With PET-OMat-S (machine-learned potential), we obtain for Ti2AgAl3 [P63/mmc] a conventional cell volume of 197.4 Å³ and a number of atoms in the cell of 12.